{"formula": "Sc2ZrSn", "sg": "P4/mmm", "xc": "r²SCAN", "magnetic polarization J [T]": 0.30, "spin polarization at the Fermi level [%]": -16}